Crystal  Symmetry  Theory  Electrons per atom (filled shells, Cu 3d)  Band centre from the Fermi level (filled shells, Cu 3d) [eV]  Electrons per atom (filled shells, Si 3p)  Band centre from the Fermi level (filled shells, Si 3p) [eV]
Cu₂Si  C2/m  r2SCAN meta-GGA  9.7  -3.67  3.2  -4.67